Calculated properties

compound  symmetry  system  method  result
FeO (111)  No. 15  O-terminated, with 2 Fe beneath  r²SCAN+U  magnetic moment within the atomic spheres of the uppermost Fe atoms 3.31 Bohr magnetons
Hf3Co2Si3  No. 63  no spin  r2SCAN  modulus of rigidity (G) 113 GPa; Young's modulus 282 GPa
HfFeIrZn  No. 216  on the lattice of TiFeIrZn  MACE-MPA-0 (machine-learned potential)  lowest Γ-point phonon frequency excluding acoustic modes (imaginary reported as negative) 181.0 cm-1
Sb4Se2S3  No. 15  -  HSEsol  photon energy at which the absorption coefficient reaches 10 μm⁻¹ 1.792 eV; optical reflectance for 589 nm light 36.22 %; real part of the complex refractive index at 589 nm 3.892; real part of the complex refractive index at 193 nm 1.613; optical extinction coefficient at a wavelength of 193 nm 2.008